Calculated properties

crystal, space group, theory, DOS within ~0.2 eV of EF [states/eV per atom]
MgTl₂C₂, P-3m1, DFT (PBEsol), 0.375
rock salt scandium arsenide, Fm-3m, r2SCAN meta-GGA, 0.108